DFT results

ilmenite-type MgSiO₃, (0001) plane strained biaxially by -3%
functional: mBJ
remark: doubtful
directionally averaged hole effective mass (harmonic mean): 3.528 mₑ